First-principles data

crystal & space group & system & functional & remark & mean lattice thermal conductivity at 300 K by the Boltzmann equation in r2SCAN+U, with one element's mass changed [W/(m K)] & lattice thermal conductivity in its best direction at 300 K by the Boltzmann equation in r2SCAN+U, with one element's mass changed [W/(m K)] & lattice thermal conductivity in its worst direction at 300 K by the Boltzmann equation in r2SCAN+U, with one element's mass changed [W/(m K)] & ratio of the best direction's lattice thermal conductivity to the worst's at 300 K by the Boltzmann equation in r2SCAN+U, with one element's mass changed & mean lattice thermal conductivity with one isotope of each element at 300 K by the Boltzmann equation in r2SCAN+U, with one element's mass changed [W/(m K)] & lattice thermal conductivity along a at 300 K by the Boltzmann equation in r2SCAN+U, with one element's mass changed [W/(m K)] \\
\hline
tetragonal Fe$_2$VF$_6$ & P4$_2$/mnm, tetragonal & temperature: 300, grain: 50, mass of: V, mass: 184.0 & Boltzmann equation in r²SCAN+U, with V's mass set to 184 & without scattering by spins & 6.67 & 7.14 & 6.44 & 1.11 & 6.68 & 6.44 \\